Calculated properties

K2SnBi2 (C2/m)
functional: r²SCAN+rVV10
volume: 36.7 Å³ per atom

Po1 Pt2 Se3 (#12)
functional: r²SCAN+rVV10
volume: 24.8 Å³ per atom